DFT results

- Y$_{2}$Mn$_{3}$NiSi$_{4}$ in P-4m2: vdW-DF2 (remark: another spin order may be lower) total magnetization per formula unit 4.74 μB
- Mg$_{3}$B$_{2}$N$_{4}$ in P2$_{1}$/m: r²SCAN total magnetization per formula unit 0.00 μB
- Ba$_{3}$O in Cmme: r²SCAN (remark: the magnetic order is undecided) total magnetization per formula unit 0.47 μB
- LiNbO3-type TiNiO$_{3}$: MGGAC (remark: not the ground state) total magnetization per formula unit 2.0 μB
- Ti$_{3}$AlN in Pm-3m: r²SCAN total magnetization per formula unit 0.00 μB
- D019 Mg$_{3}$Al: r²SCAN total magnetization per formula unit 0.00 μB
- Ca4NCl5 in C2/m: r²SCAN total magnetization per formula unit 0.00 μB
- Ag2HgSiSeS3 in Pmn21: r²SCAN total magnetization per formula unit 0.00 μB
- CaHgSn2(SO4)6 in R3: r²SCANh total magnetization per formula unit 0.00 μB
- Cr$_{2}$SeS$_{2}$ in C2/c: r²SCAN total magnetization per formula unit 6.0 μB
- CeHf7O16 in C2: r²SCAN total magnetization per formula unit 0.00 μB
- VHf$_{2}$S$_{6}$ in P-31m: r²SCAN (remark: another spin order may be lower) total magnetization per formula unit 1.01 μB
- FeWCl6 in Cc: r²SCAN+rVV10 total magnetization per formula unit 2.0 μB
- CoIn$_{2}$TeO$_{8}$ in Cmmm: r²SCAN+U total magnetization per formula unit 0.00 μB
- monoclinic F5ISi in #8: r²SCAN+rVV10 total magnetization per formula unit 0.00 μB
- Cu$_{5}$Ge in R32: GGA-PBEsol total magnetization per formula unit 0.00 μB
- MnPdF$_{6}$ in P2$_{1}$/c: r²SCAN+U total magnetization per formula unit 5.00 μB
- CaW$_{15}$Rh$_{48}$ in Fmm2: GGA-PBEsol total magnetization per formula unit 0.00 μB
- PaIBr$_{3}$ in C2/m: r²SCAN+rVV10 total magnetization per formula unit 0.00 μB
- La6PtAs2Se3 in C2/m: r²SCAN+rVV10 total magnetization per formula unit 0.73 μB
- Sc$_{2}$Co$_{21}$B$_{6}$ in Fm-3m: r²SCAN total magnetization per formula unit 29.12 μB
- VFePtPd in I-4m2: DFT-LDA (remark: doubtful) total magnetization per formula unit 1.45 μB
- HfBeGa$_{2}$ in P4/mmm: GGA-PBEsol total magnetization per formula unit 0.00 μB
- SrAgAs in P6$_{3}$/mmc: r²SCAN+rVV10 total magnetization per formula unit 0.00 μB
- Fe5Al8 in I-43m: r²SCAN total magnetization per formula unit 0.00 μB
- Sr$_{7}$P$_{2}$N$_{8}$ in Cmce: r²SCAN total magnetization per formula unit 0.00 μB
- Mn$_{4}$PdO$_{5}$ in P2/m: r²SCAN total magnetization per formula unit 0.03 μB
- MnNi6In in P4/mmm: AM05+SOC total magnetization per formula unit 5.04 μB
- CdI2-type silicon disulfide: HSE06+D3 total magnetization per formula unit 0.00 μB
- magnesium hydride in Cmce: r²SCAN total magnetization per formula unit 0.00 μB
- Ti$_{6}$WO$_{12}$ in R-3: r²SCAN+D3(BJ) (remark: another spin order may be lower) total magnetization per formula unit 6.00 μB
- manganese tetraboride in Pnnm: GGA-PBEsol (remark: other calculations of this phase find no net moment) total magnetization per formula unit 0.55 μB